Te2Br (ditellurium bromide) (space group Cmmm, No. 65) | rev-vdW-DF2 | magnetic moment per atom 0.00 μB/atom
CaHSeI (space group P3m1, No. 156) | r2SCAN+rVV10 | magnetic moment per atom 0.00 μB/atom
SbSCl (antimony sulfochloride) (space group Pmc21, No. 26) | r2SCAN+D4 | magnetic moment per atom 0.00 μB/atom
GeAsSe (space group Pnna, No. 52) | r2SCAN+rVV10 | magnetic moment per atom 0.00 μB/atom
Ca2MnAs2 (space group Cmc21, No. 36) | r2SCAN meta-GGA | magnetic moment per atom 0.00 μB/atom
Mn2TeSe (space group P3m1, No. 156), FM spin arrangement | DFT (PBEsol) | magnetic moment per atom 2.44 μB/atom
ScO(OH) (space group Pmn21) | optB86b-vdW | magnetic moment per atom 0.00 μB/atom
LiIO3 (space group P63) | r2SCAN+D4 | magnetic moment per atom 0.00 μB/atom